DFT results

Task: estimate the DFT-r2SCAN result for Ni1 Rh3 Y2 (P6₃/mmc).
Answer: magnetic moment per atom 0.14 μ_B/atom

Q: What does r2SCAN+U+rVV10 and HSE06 give for Co1 F12 Sb2 (P-1)?
A: The clamped-ion dielectric permittivity ε(∞) is 2.19, the ε_ionic is 2.41, the refraction index is 1.48, the birefringence is 0.005, the below-gap reflectance is 0.037 and the clamped-ion polarisability is 13.0 Å³ per formula unit.

Q: What does DFT-HSE06 give for Ba1 Mn1 P1 (P4/nmm) (remark: doubtful: it relaxed to a cell whose proportions differ from the given one's by over 8%)?
A: The theoretical band gap Eg is 0.00 eV.

Task: estimate the r2SCAN + SOC result for p-type conduction in Pt3 Si1 (Pnma) (remark: The undoped crystal's own electrons and holes change the coefficient by 10 μV/K or more up to 10²¹ per cm³ at 300 K, up to 10²¹ at 600 K and up to 10²¹ at 900 K, and the second set's often at heavier doping and lower temperature too. Those values hang on the overlap, and on giving electrons and holes the same relaxation time).
Answer: maximum PF/τ at 300 K 3.1 ×10¹⁰ W/(m K² s), maximum PF/τ at 600 K 5.5 ×10¹⁰ W/(m K² s) and maximum PF/τ at 900 K 4.2 ×10¹⁰ W/(m K² s)

Task: estimate the DFT-r2SCAN result for Mo1 Nb3 (P4/mmm).
Answer: lightness (L*) 81, a* 0.00, CIE 1976 b* coordinate -2 and C* value in CIELAB color space 2

Q: What does DFT-r2SCAN give for Co1 Pt6 Rh2 (Fmmm)?
A: The EFG Vzz (Co) is -4.13 ×10²¹ V/m², the ηQ(Co) is 0.30, the size of the Co NMR quadrupolar coupling CQ is 42.0 MHz, the max. NQR freq. (Co) is 8.91 MHz, the EFG Vzz (Rh) is -1.95 ×10²¹ V/m² and the ηQ(Rh) is 0.35.

Task: estimate the r2SCAN+U+rVV10 result for C₁₀H₁₈MnN₄O₁₀ (C2/m).
Answer: saturation magnetization 0.15 T

Task: estimate the r2SCAN+SOC result for a (101)-oriented Al1 Ga2 Ir3 surface (P4/mmm) (8.6 Å thick film) (remark: doubtful: it includes the strain energy of another functional's geometry).
Answer: surface energy per unit area 2.17 J/m²

Task: estimate the DFT-r2SCAN result for Ba1 Ca2 O8 V2 (R-3).
Answer: incompressibility 89 GPa

Task: estimate the DFT-r2SCAN result for ordered PdSn₀.₂₅Si₀.₇₅ (Pm).
Answer: avg. Bader charge (Pd) -0.60 e, avg. Bader charge (Sn) 0.66 e and avg. Bader charge (Si) 0.58 e

Task: estimate the r2SCAN+rVV10 result for Co substituting for Hf in Hf2S (P63/mmc) (1 in 16) (remark: doubtful: it includes the strain energy of another functional's geometry).
Answer: energy of substitution 1.80 eV

Q: What does r2SCAN+rVV10 give for N1 O4 Y1 (Aem2)?
A: The shortest N–O distance is 1.19 Å and the shortest Y–O distance is 2.22 Å.